Computed values

* Cs2K2ZnSb2 in R-3m: r2SCAN+rVV10 nearest neighbours (Zn–Sb) 2.46 Å, nearest neighbours (K–Sb) 3.69 Å, nearest neighbours (Cs–Sb) 3.82 Å
* Rb2KMnF6 in I4/m, no. 87: r2SCAN+U shifted to the HSE06 gap onset of direct absorption at 1 per μm 6.21 eV, calculated onset above band gap 2.52 eV, onset of direct absorption at 10 per μm 7.04 eV, direct absorption at 589 nm 0.00 per μm, efficiency of an ideal solar cell 0.5 μm thick by direct absorption 0.1 %
* GaAl3AsSb3 in R3m, no. 160, -3% uniaxial strain along [1-100]: PET-OMat-S+D3(BJ) (machine-learned potential) lowest optical phonon at the zone centre (negative if imaginary) 35.93 cm⁻¹
* cubic RbCdF3 in Pm-3m, no. 221: r2SCAN with spin–orbit coupling valence spin splitting 0.00 meV, valence spin splitting coefficient α 0.00 eV Å, conduction spin splitting 0.00 meV, conduction spin splitting coefficient α 0.00 eV Å
* Cs2CoFeS4 in Fddd, no. 70, at 300 K: r2SCAN+rVV10 (remark: These force constants put the top of the spectrum at 387 cm⁻¹, where frozen waves give 444, so the fit is doubtful) frequency below which heat is carried in 100 nm grains (50%) 46 cm-1, frequency below which heat is carried in 100 nm grains (90%) 171 cm-1
* NaPb2AcS4 in I4/mmm: HSE06 calculated least direct gap 1.34 eV, calculated band gap with spin-orbit coupling 0.60 eV, calculated least direct gap with spin-orbit coupling 0.60 eV
* LiGaSi in F-43m, electrons: r2SCAN with spin–orbit coupling (remark: The undoped crystal's own electrons and holes change the coefficient by 10 μV/K or more up to 10¹⁹ per cm³ at 600 K and up to 10²⁰ at 900 K, and the second set's often at heavier doping and lower temperature too. Those values, of which some even have their sign reversed, hang on the gap, and on giving electrons and holes the same relaxation time. r2SCAN usually makes a gap too narrow. HSE06 gives these bands a gap of 0.54 eV) Seebeck coefficient at 600 K (doping 1e+18 per cm³) 39 μV/K, Seebeck coefficient at 600 K (doping 1e+19 per cm³) -268 μV/K, Seebeck coefficient at 600 K (doping 1e+20 per cm³) -194 μV/K, Seebeck coefficient at 600 K (doping 1e+21 per cm³) -82 μV/K
* Sr2CaMoO6 in Fm-3m, no. 225, p-type conduction: r2SCAN with spin–orbit coupling Seebeck coefficient at 300 K (doping 1e+18 per cm³) 743 μV/K, Seebeck coefficient at 300 K (doping 1e+19 per cm³) 545 μV/K, Seebeck coefficient at 300 K (doping 1e+20 per cm³) 349 μV/K, Seebeck coefficient at 300 K (doping 1e+21 per cm³) 166 μV/K
* Ti6CoRu7Al2 in C2: r2SCAN+rVV10 (remark: doubtful: it includes the strain energy of another functional's geometry) energy of formation -0.82 eV/atom
* Y5Tl3 in P63/mcm: r²SCAN interband ε2 (0.5 eV) 39, interband ε2 (0.75 eV) 33, interband ε2 (1 eV) 21, interband ε2 (1.25 eV) 22, interband ε2 (1.5 eV) 25, interband ε2 (2 eV) 19
* Fe3Pd13 in P4/mmm, no. 123: r²SCAN shear modulus 66 GPa, Young's modulus 178 GPa
* BeCN2 in I-4m2, Si on N's site: r2SCAN with HSE06 band edges transition level above valence band (+3/+2) 0.50 eV, transition level below conduction band (+3/+2) 4.51 eV, transition level above valence band (+2/+1) 0.90 eV, transition level below conduction band (+2/+1) 4.11 eV
* Bi2MoO6 in Aea2, (131) surface: r²SCAN surface energy 0.56 J/m2
* Sr2V2O7 in P-1, no. 2, (100) face, outermost layer O, subsurface O and O: r²SCAN outer atoms move out from slab middle (O) -0.12 Å
* AgIn(SeO4)2 in R-3, no. 148: r²SCAN electrons per atom (filled shells, Ag 4d) 10, band centre from the valence band top (filled shells, Ag 4d) -0.67 eV, electrons per atom (filled shells, In 5s) 0.5, band centre from the valence band top (filled shells, In 5s) -6.39 eV, electrons per atom (filled shells, In 5p) 0.7, band centre from the valence band top (filled shells, In 5p) -5.05 eV
* amorphous P10Te30Se60: r2SCAN+rVV10 (remark: a learned potential made the glass; its conductivities tend to be high) Cahill-Pohl minimum thermal conductivity at 300 K 0.25 W/(m K), Cahill-Pohl minimum thermal conductivity at high temperature 0.25 W/(m K), longitudinal speed of sound 2.19 km/s, transverse speed of sound 1.16 km/s
* Hg5Te4Se in R3m, no. 160, (11-20) face, outermost layer Hg5Te4Se, subsurface Hg5Te4Se: r2SCAN+rVV10 surface energy 0.25 J/m2
* CeCuOS in P4/nmm, no. 129: r²SCAN field gradient Vzz (Cu) 0.70 ×10²¹ V/m², field gradient's asymmetry (Cu) 0.20, quadrupole coupling size (Cu) 3.70 MHz, highest NQR line (Cu) 1.86 MHz, field gradient Vzz (O) 0.89 ×10²¹ V/m², field gradient's asymmetry (O) 0.50
* Rb3Ru2Cl9 in P63/mmc, no. 194: r2SCAN+rVV10 volume 25.4 Å³/atom
* Ni2Sc2O7 in Fd-3m, no. 227, O-site F (F_O), site 48f at 0.34 0.12 0.12: r2SCAN with HSE06 band edges (remark: further charges may be stable) unpaired electrons (charge +1) 0.00, unpaired electrons (charge 0) 1
* Ga7P6As in R3m, no. 160, Ga-site Ge (Ge_Ga) (site 6 of 7), 1 in 21: r2SCAN+rVV10 (remark: doubtful) net spin moment of the cell 0.250 μB, largest spin moment on one atom 0.039 μB
* Ba2TeF2 in I4/mmm, no. 139, (101) face, outermost layer half a plane of Te, subsurface F: r2SCAN+rVV10 surface energy 0.71 J/m2
* La3YLu2O9 in P3m1, no. 156, +0.5% uniaxial strain along [0001]: MACE-MPA-0 (machine-learned potential) energy relative to the unstrained cell 0.127 meV/atom, uniaxial stress, positive in tension 0.552 GPa
* LaRh2 (100) (Fd-3m)/LaCuOS (001) (P4/nmm) interface: r2SCAN+rVV10 shortest distance across 2.37 Å, interface dipole -1.46 eV